formula, space group, method, result
Li₂MgSb₂O₇, "I4/mmm, no. 139", SevenNet-l3i5+D3(BJ) (machine-learned potential), unit cell volume 275.3 Å³; number of atoms in the cell 24
MoWO₄, "P-42₁m, no. 113", LDA, unit cell volume 130.1 Å³; number of formula units Z 2
Au₃AgBi₂In₂, "Pmmm, no. 47", PET-OMat-S (machine-learned potential), unit cell volume 183.9 Å³; number of formula units Z 1
AlVC2, P3m1, PBEsol, unit cell volume (Z = 2) 83.62 Å³; volume per atom 10.45 Å³
MgYCoCu₃, "R3m, no. 160", r2SCAN, "unit cell volume (hexagonal axes, Z = 3) 267.4 Å³"
CeMoO4Cl, Pc, PBEsol, unit cell volume 419.7 Å³; number of atoms in the cell 28
BaAgSbSe₃, "C2/c, no. 15", r2SCAN+rVV10, unit cell volume (48 atoms) 1403 Å³
Sc₄Ru₂CuIn, "R-3m, no. 166", r2SCAN, unit cell volume (hexagonal axes) 427.0 Å³; number of formula units Z 3; volume per atom 17.79 Å³
MgZn₃O₄, "Pc, no. 7", PBEsol, unit cell volume 189.7 Å³; number of formula units Z 2
NbTaSi, "Ima2, no. 46", MACE-MPA-0 (machine-learned potential), unit cell volume 194.8 Å³; number of atoms in the cell 12
Ca₅Ga₂Bi, "I4/mcm, no. 140", r2SCAN, unit cell volume 961.6 Å³; number of atoms in the cell 32
half-Heusler FeTiTe, -, r2SCAN, unit cell volume (12 atoms) 199.6 Å³
alpha-Ti, P63/mmc, GFN1-xTB (tight binding), unit cell volume (2 atoms) 36.52 Å³; volume per atom 18.26 Å³
AlIn2GaAs2P2, Cmm2, PBEsol+D3(BJ), unit cell volume (16 atoms) 374.3 Å³; volume per atom 23.39 Å³
γ-CuTi-type ZrAg, -, BEEF-vdW, unit cell volume (4 atoms) 82.64 Å³; volume per atom 20.66 Å³
SrAg₂GeS₂Se₂, "C2, no. 5", HSE06, unit cell volume (16 atoms) 392.5 Å³